BaAlSiH (P3m1) (at 300 K) was studied in r2SCAN, where its 100 × F_cubic/F_harmonic at classical thermal displacements equals 20, its 100 × τ_4ph⁻¹/τ_total⁻¹ for heat-carrying modes equals 5 and its Wigner coherence term as a percentage of total κL equals 1.
BaLu2O4 (barium lutetium oxide) (No. 63) (T/K = 600) was studied in r2SCAN, where its 100 × F_cubic/F_harmonic at classical thermal displacements equals 22, its 100 × τ_4ph⁻¹/τ_total⁻¹ for heat-carrying modes equals 13 and its Wigner coherence term as a percentage of total κL equals 13.
KNaLaTaO5 (P4/nmm) (at 300 K) was studied in r2SCAN, where its 100 × F_cubic/F_harmonic at classical thermal displacements equals 16, its 100 × τ_4ph⁻¹/τ_total⁻¹ for heat-carrying modes equals 13 and its Wigner coherence term as a percentage of total κL equals 13.
Within r2SCAN, La3UO6Cl3 (No. 176) (T/K = 300) is found to have a 100 × F_cubic/F_harmonic at classical thermal displacements of 14, a 100 × τ_4ph⁻¹/τ_total⁻¹ for heat-carrying modes of 7 and a Wigner coherence term as a percentage of total κL of 20.
Within r2SCAN+U, Mg2NiTa2O8 (magnesium nickel tantalum oxide) (No. 15) (T/K = 300) is found to have a 100 × F_cubic/F_harmonic at classical thermal displacements of 15, a 100 × τ_4ph⁻¹/τ_total⁻¹ for heat-carrying modes of 5 and a Wigner coherence term as a percentage of total κL of 10.
DyCrTeO6 (No. 163) (T/K = 600) was studied in r2SCAN+U, where its 100 × F_cubic/F_harmonic at classical thermal displacements equals 19, its 100 × τ_4ph⁻¹/τ_total⁻¹ for heat-carrying modes equals 7 and its Wigner coherence term as a percentage of total κL equals 7.
Within r2SCAN, Mn3Sn2 intermetallic (No. 62) (T/K = 300) is found to have a 100 × F_cubic/F_harmonic at classical thermal displacements of 19, a 100 × τ_4ph⁻¹/τ_total⁻¹ for heat-carrying modes of 5 and a Wigner coherence term as a percentage of total κL of 9.
KV5Se8 (potassium vanadium selenide) (No. 8) (T/K = 600) was studied in r2SCAN, where its 100 × F_cubic/F_harmonic at classical thermal displacements equals 26, its 100 × τ_4ph⁻¹/τ_total⁻¹ for heat-carrying modes equals 17 and its Wigner coherence term as a percentage of total κL equals 26.
Ba3SrMg2Si4O14 (No. 8) (T/K = 600) was studied in r2SCAN, where its 100 × F_cubic/F_harmonic at classical thermal displacements equals 20, its 100 × τ_4ph⁻¹/τ_total⁻¹ for heat-carrying modes equals 13 and its Wigner coherence term as a percentage of total κL equals 37.
Within r2SCAN, ScGaO3 (C2/c) (at 300 K) is found to have a 100 × F_cubic/F_harmonic at classical thermal displacements of 15, a 100 × τ_4ph⁻¹/τ_total⁻¹ for heat-carrying modes of 3 and a Wigner coherence term as a percentage of total κL of 3.
Within r2SCAN, Ta5B6 (tantalum boride) (No. 65) (T/K = 600) is found to have a 100 × F_cubic/F_harmonic at classical thermal displacements of 14, a 100 × τ_4ph⁻¹/τ_total⁻¹ for heat-carrying modes of 7 and a Wigner coherence term as a percentage of total κL of 2.
Within r2SCAN, CaAl2P2 (calcium aluminum phosphide) (No. 194) (T/K = 600) is found to have a 100 × F_cubic/F_harmonic at classical thermal displacements of 24, a 100 × τ_4ph⁻¹/τ_total⁻¹ for heat-carrying modes of 12 and a Wigner coherence term as a percentage of total κL of 4.
Within r2SCAN, Gd3Y13O24 (gadolinium yttrium oxide) (No. 5) (T/K = 600) is found to have a 100 × F_cubic/F_harmonic at classical thermal displacements of 21, a 100 × τ_4ph⁻¹/τ_total⁻¹ for heat-carrying modes of 4 and a Wigner coherence term as a percentage of total κL of 16.
Within r2SCAN, KLiTmF5 (potassium lithium thulium fluoride) (No. 14) (T/K = 300) is found to have a 100 × F_cubic/F_harmonic at classical thermal displacements of 21, a 100 × τ_4ph⁻¹/τ_total⁻¹ for heat-carrying modes of 8 and a Wigner coherence term as a percentage of total κL of 22.
Cu2O3 (copper(III) oxide) (No. 167) (T/K = 600) was studied in r2SCAN, where its 100 × F_cubic/F_harmonic at classical thermal displacements equals 21, its 100 × τ_4ph⁻¹/τ_total⁻¹ for heat-carrying modes equals 6 and its Wigner coherence term as a percentage of total κL equals 4.
Within r2SCAN, CaY2ZrO6 (R3) (at 600 K) is found to have a 100 × F_cubic/F_harmonic at classical thermal displacements of 21, a 100 × τ_4ph⁻¹/τ_total⁻¹ for heat-carrying modes of 6 and a Wigner coherence term as a percentage of total κL of 12.